Computed values

PET-OMat-S (machine-learned potential) gives hexagonal K2WF6 (space group P-62m) a conventional cell volume of 138.5 Å³ and a number of atoms in the cell of 9. GGA-PBEsol gives triclinic GaAl3N2As2 (space group P1) a conventional cell volume of 124.9 Å³ and a number of formula units Z of 1. r²SCAN+D4 gives monoclinic Lu6Y4Te15 (space group C2/m) a conventional cell volume of 1690 Å³ and a number of atoms in the cell of 50. AM05 predicts that Cu3Ga2Sb (space group P4/mmm) has a conventional cell volume of 91.68 Å³, a number of atoms in the cell of 6 and a volume per atom of 15.28 Å³. PET-OMat-S (machine-learned potential) gives trigonal Ga3PAs2 (space group P3m1) a conventional cell volume (12 atoms) of 273.7 Å³. r2SCAN meta-GGA predicts that cubic LiCuGe (space group F-43m) has a conventional cell volume (12 atoms) of 183.4 Å³. r²SCAN+SOC gives orthorhombic Zr4C3N (space group Cmmm) a conventional cell volume (Z = 2) of 205.2 Å³ and a volume per atom of 12.83 Å³. GGA-PBEsol gives tetragonal ScNbO4 (space group P-4m2) a conventional cell volume (Z = 1) of 62.53 Å³.